Computed values

## Cs5GaBr6 (C2/m)
hybrid DFT (HSE06) results
calculated band gap: 4.9 eV